Computed values

With r2SCAN+U, we obtain for the strontium titanium oxide Sr₃Ti₂O₆ [Immm, No. 71] a magnetic moment of 0.00 Bohr magnetons per atom.